Q: What does PBEsol give for In<sub>2</sub>Ga<sub>2</sub>AlSb<sub>5</sub> (C2) (remark: doubtful: it relaxed to a cell whose proportions differ from the given one's by over 8%)?
A: The energy relative to the I-4m2 order is -1.112 meV/atom.